With DFT (r2SCAN), we obtain for Ti$_{3}$Te$_{4}$ (space group R$\bar{3}$, #148) a lowest optical phonon at the zone centre (negative if imaginary) of 59.90 cm⁻¹. With PET-OMAD-S (machine-learned potential), we obtain for AuIn$_{2}$ (space group Fm$\bar{3}$m, #225) (+1.6% [111] uniaxial strain) a lowest optical phonon at the zone centre (negative if imaginary) of 113.6 cm⁻¹. Calculations on TaMnCoAl (space group F-43m) (at 1.5 GPa) with DFT-PBEsol yield a lowest optical phonon at the zone centre (negative if imaginary) of 207.6 cm⁻¹, a mean lattice thermal conductivity at 300 K of 23.28 W/(m K) and a mean lattice thermal conductivity at 300 K with a single isotope of each element of 23.28 W/(m K). Calculations on InAl$_{2}$B$_{2}$N$_{5}$ (space group Imm2, #44) with DFT-PBEsol yield a lowest optical phonon at the zone centre (negative if imaginary) of 134.4 cm⁻¹, a mean electronic relative permittivity of 5.700 and a long-wavelength refractive index (mean over directions) of 2.387. With DFT (LDA), we obtain for alpha-quartz SiO$_{2}$ (space group P3$_{2}$21, #154) a lowest optical phonon at the zone centre (negative if imaginary) of 131.5 cm⁻¹. Calculations on CaSnWO$_{6}$ (space group P312, #149) with DFT-PBEsol yield a lowest optical phonon at the zone centre (negative if imaginary) of 62.78 cm⁻¹, a mean electronic relative permittivity of 4.478, a long-wavelength refractive index (mean over directions) of 2.116 and a birefringence (extraordinary less ordinary index) of -0.362. Calculations on ScZrPd6 (space group P4/mmm) with DFT-PBEsol yield a lowest optical phonon at the zone centre (negative if imaginary) of 94.20 cm⁻¹, a resistivity from phonons at 300 K (in the basal plane) of 8.033 μΩ cm, a resistivity from phonons at 300 K (along c) of 9.624 μΩ cm, an electron-phonon coupling constant λ of 0.121 and an electrons' mean free path at 300 K of 37.38 nm. Calculations on Ge$_{9}$C (space group R3m, #160) (-1.6% [0001] uniaxial strain) with DFT (r2SCAN) yield a lowest optical phonon at the zone centre (negative if imaginary) of 50.71 cm⁻¹. With DFT (LDA), we obtain for AlSiCN (space group P3m1, #156) ((0001) in-plane biaxial strain of -1.2%) a lowest optical phonon at the zone centre (negative if imaginary) of 244.2 cm⁻¹, a mean electronic relative permittivity of 5.694, a long-wavelength refractive index (mean over directions) of 2.386 and a birefringence (extraordinary less ordinary index) of 0.018. Calculations on CuAl (space group Pm-3m) (+0.8% biaxial strain in the (001) plane) with DFT (r2SCAN) (remark: doubtful: the k-mesh, or the interpolation on it, may be too coarse) yield a lowest optical phonon at the zone centre (negative if imaginary) of 264.5 cm⁻¹. Calculations on AgPtCuAl (space group Pmmm, #47) with hybrid DFT (HSE06) yield a lowest optical phonon at the zone centre (negative if imaginary) of 86.15 cm⁻¹. With DFT-PBEsol, we obtain for Cd$_{4}$SnTe$_{5}$ (space group Imm2, #44) a lowest optical phonon at the zone centre (negative if imaginary) of 12.55 cm⁻¹.